Computed values

With r2SCAN meta-GGA, we obtain for a-Zr₀.₅₄Cu₀.₄₆ (remark: a learned potential made the glass; not converged) a thermoelectric power (TEP) at 300 K of 1.7 μV K⁻¹.
Calculations on Sr₃Pd₂Si₄ [C2/m] with r2SCAN meta-GGA yield a resistivity–mean free path product along the worst axis of 190 ×10⁻¹⁶ Ω m².
With r2SCAN with HSE06 band edges, we obtain for a vacant O site in NaPr(SeO₄)₂ [P1̄] (site 2i at 0.44 0.41 0.18, in equilibrium with the phases into which the crystal would decompose) (remark: further charges may be stable) an energy of formation for net charge +1 with the electron chemical potential at the VBM of -0.83 eV and an energy of formation for net charge 0 with the electron chemical potential at the VBM of 0.55 eV.
With GW (G0W0@HSE06), we obtain for YAlN2 [P2/m] a theoretical energy band gap of 1.94 eV.
With r2SCAN meta-GGA, we obtain for the (001) surface plane of Ba₃IrO₆ [C2/m] a surface energy per unit area of 0.83 J m⁻².
With r2SCAN meta-GGA, we obtain for CrNi7 [P-6m2] an Im ε_inter at ħω = 0.5 eV of 98, an Im ε_inter at ħω = 0.75 eV of 77, an Im ε_inter at ħω = 1 eV of 73, an Im ε_inter at ħω = 1.25 eV of 45, an Im ε_inter at ħω = 1.5 eV of 32 and an Im ε_inter at ħω = 2 eV of 21.
With HSE06 hybrid DFT, we obtain for Sr2TaMoO6 [I4/m] a maximum absolute site-projected moment within Mo spheres of 1.61 Bohr magnetons.
Calculations on MgNiSn₃ [Cmmm] with r2SCAN meta-GGA yield an EFG V_zz (Mg) of 0.35 ×10²¹ V/m², a η_Q(Mg) of 0.30, an absolute value of eQV_zz/h at the magnesium nucleus of 1.67 MHz, a highest nuclear quadrupole resonance frequency of magnesium of 0.493 MHz, an EFG V_zz (Ni) of -2.13 ×10²¹ V/m² and a η_Q(Ni) of 0.25.